TcIr (space group No. 187) was studied in r2SCAN meta-GGA, where its cell volume V equals 28.18 Å³, its number of atoms in the cell equals 2 and its volume per atom equals 14.09 Å³.

Cs$_3$SrSiS$_4$I (space group No. 15) was studied in r2SCAN meta-GGA, where its cell volume V (80 atoms) equals 2857 Å³.

LiCaN (space group No. 62) was studied in r2SCAN meta-GGA, where its cell volume V equals 169.2 Å³ and its number of formula units Z equals 4.

Within r²SCAN+U, Nb$_3$V$_5$O$_{20}$ (space group No. 1) is found to have a cell volume V (28 atoms) of 443.0 Å³ and a volume per atom of 15.82 Å³.

Within DFT (PBEsol), Na$_6$O$_2$S (space group No. 162) is found to have a cell volume V (Z = 1) of 181.6 Å³.

Rb$_4$PdP$_2$Se$_8$ (space group No. 2) was studied in r²SCAN+rVV10, where its cell volume V (Z = 1) equals 462.4 Å³.

PdPt$_2$ (space group No. 164) was studied in EAM (force field), where its cell volume V (Z = 1) equals 44.59 Å³.

Within r²SCANh, Lu$_2$W$_3$O$_{12}$ (space group No. 15) is found to have a cell volume V of 879.2 Å³, a number of atoms in the cell of 68 and a volume per atom of 12.93 Å³.